## film of 1T-PdTe₂(0001) on orthorhombic HfGeTe₄(010)
r2SCAN+rVV10 results
remark: this method failed a lab check: work of separation
work of separation: 0.261 J m⁻²

## V(110) on top of Sr-terminated SrHfO₃(101)
r2SCAN+rVV10 results
remark: this method failed a lab check: a work of adhesion's change between two substrates
work of separation: 1.49 J m⁻²
effective work of adhesion min(W_sep, 2γ_metal): 1.49 J m⁻²
equilibrium wetting angle θ_eq: 119 degrees

## film of tetragonal AlGaAs₂(100) [zincblende (110)] on monoclinic Cu₂GeSe₃(010)
r2SCAN+rVV10 results
work of separation: 1.62 J m⁻²
shortest film–substrate distance: 2.34 Å
interface dipole Δ: -0.374 eV

## Fm-3m LaS(100) on Fd-3m LiZn(110), fit 2
r2SCAN+rVV10 results
work of separation: 1.11 J m⁻²
shortest film–substrate distance: 2.51 Å
CPD: -1.87 eV

## R-3m Y2C(0001) on Pm-3m SrHg(111)
r2SCAN+rVV10 results
work of separation: 1.49 J m⁻²
shortest film–substrate distance: 3.05 Å
CPD: 0.993 eV

## Fm-3m LuS(100) on Im-3m Nb(100)
r2SCAN+rVV10 results
work of separation: 2.10 J m⁻²
shortest film–substrate distance: 2.55 Å
CPD: -1.14 eV

## film of tetragonal YPO₄(100) on InSe(0001) (P6₃/mmc)
r2SCAN+rVV10 results
work of separation: 0.286 J m⁻²
shortest film–substrate distance: 3.06 Å
interface dipole Δ: 0.00498 eV

## film of cubic AlAs(110) on rock-salt HoN(100)
r2SCAN+rVV10 results
work of separation: 0.89 J m⁻²
shortest film–substrate distance: 1.93 Å
interface dipole Δ: 2.12 eV